First-principles data

crystal	space group	case	method	remark	result
Ni9GaAl2	P4/mmm	-	r²SCAN	-	mean Ni Bader volume 12.4 Å^3; mean Ga Bader volume 10.9 Å^3; mean Al Bader volume 5.0 Å^3
Ir2SiO7	P2, No. 3	-	r2SCAN+rVV10	-	maximum local magnetic moment 0.26 μ_B; magnetization 0.00 T; magnitude of the spin polarisation of the Fermi-level density of states 8 %; ferromagnetic stabilization energy relative to the lowest competing magnetic order -12 meV per magnetic atom
Na2Cr2SbS6	C2/m, No. 12	-	r2SCAN shifted to the HSE06 gap	-	calculated onset–gap separation (E_onset − E_gap) 1.68 eV; energy at which direct absorption first reaches 10 per micrometre 2.45 eV; absorption coefficient at 589 nm from direct transitions 0.00 per μm; ideal solar cell efficiency for a 0.5 μm thick absorber with direct absorption only 2.6 %
Sc2HfRh3Si3	Amm2, No. 38	-	r²SCAN	-	plasma frequency 3.93 eV; RMS Fermi velocity 4.38 ×10⁵ m/s; ρ0λ product 15.3 ×10⁻¹⁶ Ω m²; smallest principal plasma frequency 1.78 eV; highest plasma frequency ωp in any direction 6.24 eV; product of resistivity and electron mean free path along the most favourable axis 6.61 ×10⁻¹⁶ Ω m²
Ca3Ni4B4N3	I4/mmm, No. 139	-	r²SCAN	-	magnetic moment 0.0 μB/atom
Sc2MgAu4Al	R-3m, No. 166	-	r²SCAN	-	imaginary part of the dielectric constant due to interband transitions at 3 eV 10; imaginary part of the dielectric constant due to interband transitions at 5 eV 7.4
3C-SiC	F-43m, No. 216	Al(Si)–B(C) pair	HSE06	Al_Si(0) may not be converged	E_bind (positive if bound) for (Al(Si)-B(C))× formed from Al(Si)× + B(C)× 1.11 eV
huntite (CaMg3C4O12)	-	P(O) center (site 2 of 3), 1-in-24 replacement	RS-DDH	-	calculated largest energy gap near the Fermi level 4.482 eV; calculated occupied-unoccupied gap 4.482 eV; total spin moment ms of the cell 1 μ_B; largest local magnetic moment (spin contribution) 0.390 μ_B
Sc3Te4	R3m, No. 160	-	r2SCAN+rVV10	-	Sc 3d partial density of states at the Fermi level per eV per Sc atom 0.67; Te 5s partial density of states at the Fermi level per eV per Te atom 0.003; Te 5p partial density of states at the Fermi level per eV per Te atom 0.059
RbSrSbCl6	P312, No. 149	-	r2SCAN+rVV10	-	EFG tensor eigenvalue Vzz for Cl 9.88 ×10²¹ V/m²; electric field gradient asymmetry η at the chlorine nucleus 0.28; Cl quadrupolar coupling magnitude 19.5 MHz; max. NQR freq. (Cl) 9.89 MHz
TiNbB2	Amm2, No. 38	-	a learned potential, harmonic, on a structure that the potential relaxed and DFT didn't	-	minimum optical mode frequency at Γ from a machine-learning force field (MLFF, imaginary modes negative) 275 cm⁻¹; ω_max(Γ) (MLIP, no LO-TO splitting) 695 cm⁻¹; MLIP-predicted frequency of the softest cell-doubling mode (negative for an unstable mode) 172 cm⁻¹; wavenumber of the largest imaginary mode from a machine-learned force field (written as negative, 0 if absent) 0 cm⁻¹; phonon ω_max (MLIP) 713 cm⁻¹; MLIP-predicted mean phonon wavenumber 417 cm⁻¹
Ru2AlSn	P4/mmm, No. 123	-	r²SCAN	-	unscreened Drude ħω_p 6.03 eV; minimum Drude plasma frequency over polarization directions 5.89 eV; lowest-energy plasmon 1.45 eV; optical transparency window width ΔE above the plasmon 0.00 eV; solar absorptivity of the opaque material 47 %; luminous transmittance T_lum for a 10 nm thin film 31 %
WTi2S2Se4	P3m1, No. 156	-	r2SCAN+D3(BJ)	-	cell length a 3.354 angstrom; unit cell dimension c 19.50 angstrom; D_calc 5.763 g/cc; mean NN distance 2.505 angstrom
BaRh2Zn	R3m, No. 160	(11-20) surface plane, d_slab = 8.7 Å	GGA-PBEsol	-	E_vac − EF 3.4 eV
Co2AlSi	Fm-3m, No. 225	neutral Co(Al) center, 32-atom supercell, referenced to the pure elements	PET-OMat-S (machine-learned potential)	-	E_f 1.2 eV
Y2CuAs	Amm2, No. 38	-	r²SCAN	-	C44 49.2 GPa; C55 54.9 GPa; C66 77.0 GPa